According to DFT-HSE06, MgZn2Se2Te in Imm2 (remark: without LO-TO splitting) has a highest-frequency Γ mode without LO–TO splitting of 279 1/cm.
According to PET-OMAD-S (machine-learned potential), Ba3CuIn in C2/m (remark: without LO-TO splitting) has a highest-frequency Γ mode without LO–TO splitting of 162 1/cm.